DFT results

Task: estimate the DFT-PBEsol result for layered CoLiO₂ in No. 166 (+2.4% biaxial (0001) strain at constant perpendicular cell length) (remark: doubtful).
Answer: computed band gap 0.86 eV

Task: estimate the r²SCAN+rVV10 result for InAlN2 in R3m (+1.5% biaxial strain in the (0001) plane).
Answer: mean electron effective mass 0.15 electron masses

Task: estimate the PET-OMAD-S (machine-learned potential) result for SeZn in No. 36.
Answer: elastic Debye temperature 274.8 K
In the lab, SeZn (F-43m) shows a Debye temperature of 271.7 K (calorimetric, extrapolated to 0 K).

Task: estimate the DFT-r2SCAN result for PbPdSb in No. 216.
Answer: computed band gap 0.00 eV

Task: estimate the MACE-MPA-0 (machine-learned potential) result for rock-salt CaSe in No. 225 (pressure: 3 GPa).
Answer: volume 25.3 Å³ per atom

Task: estimate the DFT-r2SCAN result for H₄Ti₂Zr in No. 227.
Answer: formation energy -0.53 eV per atom

Q: What does DFT-PBEsol give for CoRu₃Si₈ in No. 221?
A: The density of states within about 0.4 eV of the Fermi level is 0.483 states/eV per atom.

Q: What does DFT-PBEsol give for GaN₄ScY₂ in No. 166?
A: The elastic Debye temperature is 553.1 K.

Q: What does DFT-HSE06 give for AuBaFTe in No. 129?
A: The computed band gap is 1.46 eV.

Q: What does r²SCAN+U fit to orders give for FeNiO₅P in No. 62?
A: The Curie-Weiss temperature by the fit to orders is -368 K and the mean-field Néel temperature by the fit to orders is 351 K.

Q: What does r²SCAN+rVV10 give for CaMnPH in P4/nmm?
A: The formation energy is -0.92 eV per atom.

Q: What does a calculation of effective masses (r²SCAN on HSE06+D3's structure, without spin-orbit coupling) give for ordered Hf₀.₅Zr₀.₅Se₃ in No. 6?
A: The distance from the holes' edge to the other spin's is 0.00 eV.

Q: What does MACE-MPA-0 (machine-learned potential) give for NbSiTa in No. 156?
A: The lowest optical phonon at the zone centre (negative if imaginary) is 95.01 cm⁻¹.

Q: What does a study of an altermagnet's splitting in HSE06 (with r²SCAN's k-mesh correction) give for MnO₄Pt in No. 43 (remark: from a coarse k-mesh)?
A: The mean altermagnetic splitting in HSE06 is 0.061 eV.

Q: What does DFT-r2SCAN give for tetragonal LiO₂Y?
A: The electronic permittivity is 3.53, the lowest optical vibration is -56 cm⁻¹ and the highest vibration at Γ, with the longitudinal shift is 697 cm⁻¹.

Task: estimate the DFT-PBEsol result for Al₂LuPt in No. 63.
Answer: net magnetic moment 0.00 μB per atom